{"formula": "rhombohedral CdInPSe", "sg": "R3m", "xc": "derived from AMSET without the carriers' screening of phonons (r²SCAN's bands fitted to HSE06's, with spin-orbit coupling), and from the phonons' Boltzmann equation (r²SCAN)", "maximum p-type thermoelectric figure of merit at 600 K (κL scaled from 300 K)": 0.197}